First-principles data

SrGeNb2O8 [C2/m]
functional: DFT-r2SCAN
mean Nb-site bond distance (CN = 4): 1.851 angstrom